Computed values

- ordered Rb0.8Na0.2H [#166]: GGA-PBEsol cell volume V (hexagonal axes) 700.9 Å³, number of atoms in the cell 30
- Ti6C [#166]: r2SCAN meta-GGA unit cell volume (hexagonal axes, Z = 3) 328.7 Å³, volume per atom 15.65 Å³
- Ba5SnI5 [#12]: r2SCAN meta-GGA volume of the conventional unit cell (Z = 2) 1068 Å³
- CdMnSe2 [#160]: rSCAN (remark: not the ground state) volume of the conventional unit cell (hexagonal axes, 12 atoms) 327.1 Å³